amorphous SiO2/largely crystalline HfO2 with an oxide layer of Sn (dose 10.9×10¹⁴ cations/cm²) / r²SCAN (remark: a learned potential made the glass; this method failed its lab check) / threshold voltage shift: 0.073 V / added stack thickness Δt: 4.098 Å / ΔE per cation vs. crystalline oxide: 0.719 eV
SiO2(amorphous)/HfO2(largely crystalline) with a layer of 75% Eu–25% U mixed oxide / r²SCAN (remark: a learned potential made the glass) / threshold voltage shift: -0.337 V / added stack thickness Δt: 3.074 Å / ΔE per cation vs. crystalline oxide: -0.092 eV